DFT results

formula & space group & case & functional & result \\
\hline
Na14Cd2O9 & P-3 & at 300 K & DFT (r2SCAN) & κ$_{lat}$ 2.4 W m-1 K-1; lattice thermal conductivity κ$_{pure}$ of isotopically pure material 2.4 W m-1 K-1; lattice thermal conductivity of a polycrystal with 100 nm grains 1.9 W m-1 K-1; lattice thermal diffusivity (D$_{lat}$) 0.98 mm²/s; constant-volume heat capacity 2.49 MJ/(m³ K); heat-capacity-weighted relative anharmonic linewidth (% of phonon frequency) 5.1 \\
tetragonal IrTa$_2$Ti$_2$ & I4/mmm & - & DFT (r2SCAN) & worst-axis ρ$_{0λ}$ 31.7 ×10⁻¹⁶ Ω m² \\
tetragonal AgPrSb$_2$ & P4/nmm & - & r2SCAN+rVV10 & color coordinate L* 73; CIE a* 1; b* value 0.00; CIELAB chroma C* 1 \\
monoclinic WZnO$_4$ & P2/c & - & GAM & conduction-band effective mass 1.48 m0 \\